Calculated properties

| formula | space group | functional | transition-state energy for splitting CO by a learned potential, which relaxed the structures [eV] | adsorption energy of whole CO by a learned potential, which relaxed the structures [eV] | energy of CO's fragments side by side by a learned potential, which relaxed the structures [eV] |
|---|---|---|---|---|---|
| MoNiP(11$\bar{2}$1) | P$\bar{6}$2m | PET-MAD | -0.35 | -2.31 | -1.61 |